formula, theory, remark, Allen-Feldman thermal conductivity (100 K) [W/(m K)], Allen-Feldman thermal conductivity (150 K) [W/(m K)], Allen-Feldman thermal conductivity (200 K) [W/(m K)], Allen-Feldman thermal conductivity (250 K) [W/(m K)], Allen-Feldman thermal conductivity (400 K) [W/(m K)], Allen-Feldman thermal conductivity (500 K) [W/(m K)]
amorphous Si91H9 at 2.364 g/cm³, r2SCAN+rVV10, a learned potential made the glass; this method failed its lab check; its conductivities tend to be low, 0.428, 0.560, 0.637, 0.683, 0.745, 0.762